Simulation summary

Crystal  Space group  Method  Result
Pt3NiTe4  R3m  rev-vdW-DF2  volume of the conventional unit cell (hexagonal axes) 536.3 Å³; number of formula units Z 3; volume per atom 22.35 Å³
rhombohedral C1 Ge1 Si1 Sn1  R3m  PBE  volume of the conventional unit cell (hexagonal axes) 228.0 Å³; number of formula units Z 3
orthorhombic Gd1 S3 Sc1  Pnma  B3LYP  volume of the conventional unit cell (Z = 4) 448.6 Å³
Mg4HgSSe4  Cm  PET-OMAD-S (machine-learned potential)  volume of the conventional unit cell 518.5 Å³; number of formula units Z 2; volume per atom 25.93 Å³
tetragonal BaPbO3  -  rev-vdW-DF2  volume of the conventional unit cell (Z = 4) 333.3 Å³
trigonal Hf6 N1 O1  P-3  PBEsol  volume of the conventional unit cell 404.5 Å³; number of formula units Z 3; volume per atom 16.85 Å³
Sn2PtS4Se2  C2/m  PET-MAD-S 1.6+D3(BJ) (machine-learned potential)  volume of the conventional unit cell (18 atoms) 409.4 Å³; volume per atom 22.74 Å³
orthorhombic B3 Mn7 Zn5  Pmma  PBE  volume of the conventional unit cell (Z = 2) 342.0 Å³
HfTiGeSi3  C2  HISS  volume of the conventional unit cell 182.5 Å³; number of formula units Z 2; volume per atom 15.21 Å³
orthorhombic Cd1 Ge1 O4 Tl2  Pmn21  r²SCAN+rVV10  volume of the conventional unit cell 291.2 Å³; number of atoms in the cell 16
monoclinic Al1 Ga1 In1 N3  Cm  PBEsol  volume of the conventional unit cell (Z = 4) 296.5 Å³; volume per atom 12.35 Å³
IrWO6  P21/c  r2SCAN  volume of the conventional unit cell (Z = 2) 204.8 Å³